Computed values

With HSE06, we obtain for AgCuIn2Te2Se2 in C2, no. 5 a theoretical Eg of 0.78 eV.